Calculated properties

r2SCAN with spin–orbit coupling predicts that CrN (space group P-6m2) has an orbital magnetic moment of chromium with spins along [120] of -0.020 Bohr magnetons. r2SCAN with spin–orbit coupling predicts that PdCoBa$_2$N (space group P4/mmm) has a m$_{orb}$(Co) for M ∥ c of 0.040 Bohr magnetons and an orbital contribution to the Co magnetic moment with spins oriented along the a axis of 0.067 Bohr magnetons. r2SCAN with spin–orbit coupling predicts that TiVIr2 (space group Cmcm) has an orbital contribution to the V magnetic moment with spins oriented along the a axis of 0.009 Bohr magnetons and an orbital contribution to the Ir magnetic moment with spins oriented along the a axis of 0.001 Bohr magnetons. r2SCAN with spin–orbit coupling predicts that PtRhCrV (space group I-4m2) has a m$_{orb}$(V) for M ∥ c of -0.005 Bohr magnetons and an orbital contribution to the V magnetic moment with spins oriented along the a axis of -0.006 Bohr magnetons. r2SCAN with spin–orbit coupling gives Zn$_6$Co (space group Fm-3m) an orbital contribution to the Co magnetic moment with spins oriented along the a axis of 0.047 Bohr magnetons. r2SCAN with spin–orbit coupling predicts that VCaK$_2$Cl$_6$ (space group Fm-3m) has a m$_{orb}$(V) for M ∥ c of -0.024 Bohr magnetons and an orbital contribution to the V magnetic moment with spins oriented along the a axis of -0.024 Bohr magnetons. r2SCAN with spin–orbit coupling gives RhMn$_2$O$_6$ (space group P-31m) a m$_{orb}$(Mn) for M ∥ c of -0.019 Bohr magnetons, a m$_{orb}$(Rh) for M ∥ c of -0.013 Bohr magnetons, a m$_{orb}$(O) for M ∥ c of -0.001 Bohr magnetons, an orbital magnetic moment of manganese with spins along [1 −1 0] of -0.017 Bohr magnetons, an orbital magnetic moment of rhodium with spins along [1 −1 0] of 0.135 Bohr magnetons and an orbital magnetic moment of oxygen with spins along [1 −1 0] of 0.002 Bohr magnetons. r2SCAN with spin–orbit coupling gives InFe$_8$Hf$_3$ (space group R3m) a m$_{orb}$(In) for M ∥ c of 0.001 Bohr magnetons and an orbital contribution to the In magnetic moment with spins oriented along the a axis of 0.002 Bohr magnetons. r2SCAN with spin–orbit coupling gives Sc2FeZn (space group P4/mmm) an orbital contribution to the Fe magnetic moment with spins oriented along the a axis of 0.055 Bohr magnetons. r2SCAN with spin–orbit coupling predicts that EuHI (space group P4/nmm) has an orbital contribution to the I magnetic moment with spins oriented along the a axis of 0.003 Bohr magnetons. r2SCAN with spin–orbit coupling gives trirutile Cr$_2$TeO$_6$ a m$_{orb}$(Cr) for M ∥ c of -0.027 Bohr magnetons and an orbital contribution to the Cr magnetic moment with spins oriented along the a axis of -0.028 Bohr magnetons. r2SCAN with spin–orbit coupling gives PdCo$_5$Se$_8$ (space group F-43m) an orbital contribution to the Pd magnetic moment with spins oriented along the a axis of 0.017 Bohr magnetons. r2SCAN with spin–orbit coupling predicts that MnVS4 (space group P2/m) has a V orbital magnetic moment (spin quantization axis along b) of -0.021 Bohr magnetons. r2SCAN with spin–orbit coupling gives Fe$_{14}$WSi (space group Cmmm) a Si orbital magnetic moment (spin quantization axis along b) of 0.004 Bohr magnetons. r2SCAN with spin–orbit coupling predicts that Ga$_3$Co$_2$Mg (space group Cmcm) has an orbital contribution to the Co magnetic moment with spins oriented along the a axis of 0.047 Bohr magnetons and a Co orbital magnetic moment (spin quantization axis along b) of 0.043 Bohr magnetons. r2SCAN with spin–orbit coupling predicts that RhMnGeO$_6$ (space group P4$_2$nm) has a m$_{orb}$(Mn) for M ∥ c of -0.016 Bohr magnetons, a m$_{orb}$(Rh) for M ∥ c of 0.048 Bohr magnetons, an orbital contribution to the Mn magnetic moment with spins oriented along the a axis of -0.018 Bohr magnetons and an orbital contribution to the Rh magnetic moment with spins oriented along the a axis of 0.042 Bohr magnetons. r2SCAN with spin–orbit coupling predicts that Nb5Cr4Mn (space group P4/mmm) has a m$_{orb}$(Mn) for M ∥ c of 0.007 Bohr magnetons. r2SCAN with spin–orbit coupling gives V2CrGe6 (space group C222) a V orbital magnetic moment (spin quantization axis along b) of -0.006 Bohr magnetons and a m$_{orb}$(V) for M ∥ c of -0.010 Bohr magnetons. r2SCAN with spin–orbit coupling predicts that SnNiGdLi (space group F-43m) has an orbital magnetic moment of nickel with spins along [1 −1 1] of 0.010 Bohr magnetons and an orbital magnetic moment of nickel with spins along [110] of 0.003 Bohr magnetons. r2SCAN with spin–orbit coupling gives AuPtNi$_2$ (space group P4/mmm) a m$_{orb}$(Au) for M ∥ c of 0.010 Bohr magnetons and an orbital contribution to the Au magnetic moment with spins oriented along the a axis of 0.021 Bohr magnetons. r2SCAN with spin–orbit coupling gives CrMnLaO$_6$ (space group P-31c) a m$_{orb}$(Mn) for M ∥ c of -0.016 Bohr magnetons, a m$_{orb}$(Cr) for M ∥ c of -0.012 Bohr magnetons, an orbital magnetic moment of manganese with spins along [1 −1 0] of -0.018 Bohr magnetons and an orbital magnetic moment of chromium with spins along [1 −1 0] of -0.029 Bohr magnetons. r2SCAN with spin–orbit coupling predicts that RuNi$_3$V$_4$Zr$_4$ (space group Amm2) has an orbital contribution to the Ru magnetic moment with spins oriented along the a axis of -0.002 Bohr magnetons. r2SCAN with spin–orbit coupling predicts that FeHf$_6$Si$_2$ (space group P-62m) has an orbital contribution to the Fe magnetic moment with spins oriented along the a axis of 0.032 Bohr magnetons. r2SCAN with spin–orbit coupling predicts that AlCoFe$_6$ (space group P4/mmm) has a m$_{orb}$(Co) for M ∥ c of 0.066 Bohr magnetons and an orbital contribution to the Co magnetic moment with spins oriented along the a axis of 0.070 Bohr magnetons.